Computed values

Q: What does HSE06 give for monoclinic Mn2P2O7 in P2_1/c?
A: The maximum absolute local magnetic moment on Mn (atomic-sphere integration) is 4.26 Bohr magnetons.

Task: estimate the r2SCAN+rVV10 result for the β-Si3N4/Si(111) interface (remark: an idealized interface; not checked against measurements).
Answer: clamped-ion interfacial 1/C 12.8 m²/F and clamped-ion EOT penalty 4.4 Å

Task: estimate the r2SCAN result for bcc Na (-0.75% biaxial strain in the (111) plane).
Answer: phonon contribution to the basal-plane electrical resistivity at 300 K 3.004 μΩ cm, c-axis ρe-ph at 300 K 3.092 μΩ cm, λe-ph 0.173 and mean free path le of conduction electrons at 300 K 46.95 nm
Experiment gives unstrained Na (Im-3m) a resistivity of 4.3 μΩ cm (273 K), a resistivity of 4.2 μΩ cm (273 K, printed as conductivity) and an electron–phonon coupling constant of 0.16 (recommended thermodynamic lambda).

Q: What does r2SCAN+rVV10 give for trigonal RhSF in P3m1 (at 600 K)?
A: The median vg of heat-carrying phonons along the direction of lowest κ is 1.3 km/s and the median heat-carrier lifetime in the least thermally conductive direction is 20 ps.